compound  space group  functional  mean imaginary part of the interband dielectric function from 800 to 2500 nm
AsTiV  Pnma  DFT-r2SCAN  41
AlGa<sub>4</sub>Sr<sub>2</sub>Zn<sub>3</sub>  P-4m2  DFT-r2SCAN  20
SeTe<sub>2</sub>  P-3m1  r²SCAN+rVV10  185
Ca<sub>5</sub>Pb<sub>3</sub>  P6<sub>3</sub>/mcm  DFT-r2SCAN  13
InNdRh  P-62m  DFT-r2SCAN  43
AlPt<sub>2</sub>Ti  I4/mmm  DFT-r2SCAN  21
AsTe<sub>4</sub>Y<sub>5</sub>  I4/mmm  r²SCAN+rVV10  10
Al<sub>2</sub>Ge<sub>2</sub>Zr  Cmcm  DFT-r2SCAN  35